- PrSbTe (I4/mmm): DFT-PBE (remark: 4f moments left out) total spin moment 0.00 μB per formula unit
- MnAlSbS (R3m): hybrid DFT (HSE06) (remark: not the ground state) total spin moment 5.0 μB per formula unit